Calculated properties

GGA-PBEsol gives Al₄In₂As₅Sb (P3m1, trigonal) (+1% equibiaxial strain in (0001), other strain components zero) a direction-averaged hole mass mh (harmonic mean) of 0.182 m_0, a total energy per atom referenced to zero strain of 2.327 meV per atom and an average in-plane stress (σxx + σyy)/2 (tensile > 0) of 1.448 GPa.
GAM gives CuGaC4P4 (P-43m) a direction-averaged hole mass mh (harmonic mean) of 1.303 m_0.
PBEsol+D3 predicts that sodium aluminate (P6₃/mmc, hexagonal) has a direction-averaged hole mass mh (harmonic mean) of 1.019 m_0.
GAM gives Ga₄CdP₄Se (Cm, monoclinic) a direction-averaged hole mass mh (harmonic mean) of 0.327 m_0.
rMS-RPBEl predicts that Au₃CsTe₂ (P3̄m1, trigonal) has a direction-averaged hole mass mh (harmonic mean) of 1.397 m_0.
GGA-PBEsol predicts that Zn₃Hg₂Be₃S₈ (P3m1, trigonal) has a direction-averaged hole mass mh (harmonic mean) of 0.697 m_0.
vdW-DF-C09 predicts that BiYO₄ (C2/c, monoclinic) has a direction-averaged hole mass mh (harmonic mean) of 3.334 m_0.
GGA-PBEsol predicts that sphalerite zinc selenide has a direction-averaged hole mass mh (harmonic mean) of 0.218 m_0. When ZnSe (F-43m) is measured, the hole mass is 0.6 m_e (zincblende, 300 K).
GGA-PBEsol gives rutile-type zirconia a direction-averaged hole mass mh (harmonic mean) of 1.943 m_0.
r²SCAN gives orthorhombic tridymite (silica) (C222₁, orthorhombic) (remark: doubtful) a direction-averaged hole mass mh (harmonic mean) of 2.613 m_0.
r²SCAN predicts that AlScSi₂O₇ (C2, monoclinic) has a direction-averaged hole mass mh (harmonic mean) of 2.498 m_0.
rev-vdW-DF2 predicts that Ca₄As₂HBr (R3̄m, rhombohedral) has a direction-averaged hole mass mh (harmonic mean) of 0.704 m_0.
r2SCAN+rVV10 predicts that C₄H₉N₇ (P2₁/m, monoclinic) (under an applied pressure of 6 GPa) (remark: doubtful) has a direction-averaged hole mass mh (harmonic mean) of 5.094 m_0.
mBJ predicts that Sn₃P₄ (P4̄3m, cubic) (+1.6% equibiaxial strain in (111), other strain components zero) has a direction-averaged hole mass mh (harmonic mean) of 0.365 m_0 and a median optical excitation energy of 3.994 eV.
r2SCAN-L predicts that PbCaLi₂Cl₆ (R3, rhombohedral) (+3% [0001] uniaxial strain) (remark: doubtful) has a direction-averaged hole mass mh (harmonic mean) of 2.837 m_0.
GGA-PBEsol gives ordered Zn₀.₅Cd₀.₅Te (P4̄m2, tetragonal) (+3% [110] uniaxial strain, lateral dimensions fixed) a direction-averaged hole mass mh (harmonic mean) of 0.147 m_0, a total energy per atom referenced to zero strain of 4.709 meV per atom and a uniaxial stress (+ tensile, − compressive) of 1.757 GPa.